C6H6O7 (P212121) was studied in r2SCAN+rVV10, where its unit cell volume (76 atoms) equals 687.8 Å³ and its volume per atom equals 9.050 Å³.
chalcopyrite BeSiP2 was studied in MS-B86bl, where its unit cell volume (Z = 4) equals 269.9 Å³.
TaVCN (P-6) was studied in PET-OMat-S (machine-learned potential), where its unit cell volume (12 atoms) equals 129.1 Å³.
Sr2Ga2O5 (Ima2) was studied in r2SCAN+rVV10, where its unit cell volume (Z = 4) equals 472.7 Å³ and its volume per atom equals 13.13 Å³.
Nb2Se3 (P21/m) was studied in PET-MAD-S 1.6 (machine-learned potential), where its unit cell volume (10 atoms) equals 208.8 Å³.
Within PBEsol, Mg5Zn (Pmma) is found to have a unit cell volume (Z = 2) of 251.4 Å³.
Within PBEsol, Pb6Sn4S6TeSe3 (Cm) is found to have a unit cell volume of 1054 Å³ and a number of atoms in the cell of 40.
Ag2ZnSiS2Se2 (Fmm2) was studied in PBEsol, where its unit cell volume (Z = 4) equals 697.0 Å³ and its volume per atom equals 21.78 Å³.
Sc2VAlO6 (R3) was studied in r2SCAN, where its unit cell volume (hexagonal axes) equals 309.9 Å³ and its number of formula units Z equals 3.
MgGa12 (Im-3) was studied in PET-OMat-S (machine-learned potential), where its unit cell volume (Z = 2) equals 499.2 Å³.
Within r2SCAN, Cd2PAt (I-42d) is found to have a unit cell volume (16 atoms) of 532.9 Å³.
Ca10ZnCdO12 (C2/m) was studied in revPBE+D3(BJ), where its unit cell volume (48 atoms) equals 645.6 Å³.
Within Stillinger-Weber (force field), Zn3SeTe2 (P3m1) is found to have a unit cell volume (12 atoms) of 317.2 Å³.
Within PBEsol, Mo2SiGe3 (Amm2) is found to have a unit cell volume of 173.2 Å³ and a number of formula units Z of 2.
Within LDA, alpha-CuInSe2 is found to have a unit cell volume of 371.9 Å³ and a number of formula units Z of 4.
MgBeTe2 (I-42d) was studied in r2SCAN+rVV10, where its unit cell volume (Z = 4) equals 438.9 Å³ and its volume per atom equals 27.43 Å³.